Computed values

CsErSiS4 [P2_12_12_1, No. 19] | r2SCAN+rVV10 | Δa/a0 in percent at a ΔV/V0 of 1% 0.32 | percentage b-axis strain at 1% volumetric strain 0.23 | percentage change in lattice constant c for a volume change of 1% 0.44
Ba2LaSbO6 [C2/m, No. 12] | r2SCAN | Δa/a0 in percent at a ΔV/V0 of 1% 0.34 | percentage b-axis strain at 1% volumetric strain 0.36 | percentage change in lattice constant c for a volume change of 1% 0.27